Crystal & Symmetry & Method & Calculated least direct gap [eV] \\
\hline
Li₂Sn₂Te₃ & R3̄m & r2SCAN & 0.87 \\
ordered Hf₀.₅Ti₀.₅O₂ & C2/m & HSE06 & 4.60 \\
TiRuTe & F4̄3m & r2SCAN & 1.67 \\
Mg3PN & Imma & HSE06 & 2.44 \\
BaLa₂O₄ & R3̄m & HSE06 & 4.64 \\
BrF3 & P212121 & r2SCAN+rVV10 & 3.05 \\
RbPbSb & Imm2 & HSE06 & 0.67 \\
Mn₂FeCl₆ & C2/m & r2SCAN+U & 3.03 \\
KCaI₃ & Cmcm & HSE06 & 4.75 \\
K₃Ag₂Cl₅ & Imm2 & r2SCAN & 3.09 \\
YBO₂Se & Cmc2₁ & HSE06 & 3.84 \\
Cu4HfS4 & P-43m & r2SCAN & 1.90 \\